crystal, symmetry, system, method, remark, result
Al1 P1 S1 Zn1, "R3m, No. 160", p-type carriers, r2SCAN + SOC, -, absolute Seebeck coefficient S(T = 300 K) at doping level N = 1e+18 cm⁻³ 534 μV/K; absolute Seebeck coefficient S(T = 300 K) at doping level N = 1e+19 cm⁻³ 340 μV/K; absolute Seebeck coefficient S(T = 300 K) at doping level N = 1e+20 cm⁻³ 165 μV/K; absolute Seebeck coefficient S(T = 300 K) at doping level N = 1e+21 cm⁻³ 48 μV/K
Al2 Mg1 Nb4 O10, "Pnnm, No. 58", -, DFT (r2SCAN), -, formation energy from the elements -2.83 eV atom⁻¹
As1 Na1 O6 U1, "P1̄, No. 2", -, r2SCAN + SOC, -, magnitude of the valence-band spin splitting 0.00 meV; valence-band spin-splitting coefficient α 0.00 eV Å; conduction-band spin splitting 0.00 meV; spin-splitting coefficient α_CB 0.00 eV Å
LaMoN3, C2/c, -, hybrid DFT (HSE06), -, calculated min. direct gap 3.11 eV
C7H19Cl2IrOP2, Pc, -, r2SCAN+rVV10, -, atomisation energy per atom including spin-orbit effects 4.05 eV atom⁻¹
Sn1 V4 W4, "Imm2, No. 44", -, DFT (r2SCAN), -, V/N 15.3 Å³ per atom
Rh2Ga9, Pc, -, DFT (r2SCAN), -, average interband ε₂ between 800 and 2500 nm 43
trigonal ZrTe₂ (0001)/orthorhombic Zn₂SnO₄ (101) [spinel (111)] interface, -, -, r2SCAN+rVV10, this method failed a lab check: work of separation, work of separation (WoS) 0.608 J m⁻²